DFT results

DFT-HSE06 run on InMg2AgSe4 in I-42m, Ag_Mg defect finished: charge-state transition level (0/-1) referenced to the VBM = 0.67 eV, charge-state transition level (0/-1) under the CBM = 1.54 eV
DFT-HSE06 run on a-N40O20Si40, H_i defect, mean value for the sites sampled (remark: this method failed its lab check in oxides; a learned potential made the glass) finished: charge-state transition level (0/-1) referenced to the VBM = 2.13 eV, charge-state transition level (0/-1) under the CBM = 2.55 eV, charge-state transition level (+1/-1) referenced to the VBM = 2.72 eV, charge-state transition level (+1/-1) under the CBM = 1.96 eV